Computed values

When cubic AlAs is calculated with SevenNet-0+D3(BJ) (machine-learned potential), the cell volume V is 182.0 Å³ and the number of atoms in the cell is 8.
We ran r²SCAN+D3(BJ) on the yttrium zirconium phosphide YZrP2 (space group R-3m) and found that its cell volume V (hexagonal axes) is 241.5 Å³, its number of atoms in the cell is 12 and its volume per atom is 20.12 Å³.